First-principles data

We ran r2SCAN meta-GGA on AlCr4Se8 (F-43m) (at 600 K) and found that its cubic anharmonicity of the forces at classical thermal amplitudes as a percentage of the harmonic term is 26, its percentage of the inverse lifetime of heat-carrying phonons due to four-phonon collisions is 13 and its percent of lattice heat conduction due to interband phonon tunneling is 5.
When Ca₂Zr₇O₁₆ (R3̄) (temp. 600 K) is calculated with r2SCAN meta-GGA, the cubic anharmonicity of the forces at classical thermal amplitudes as a percentage of the harmonic term is 18, the percentage of the inverse lifetime of heat-carrying phonons due to four-phonon collisions is 11 and the percent of lattice heat conduction due to interband phonon tunneling is 37.
We ran r2SCAN meta-GGA on ordered ZnSe₀.₈S₀.₂ (P3m1) (temp. 300 K) and found that its cubic anharmonicity of the forces at classical thermal amplitudes as a percentage of the harmonic term is 22 and its percentage of the inverse lifetime of heat-carrying phonons due to four-phonon collisions is 13.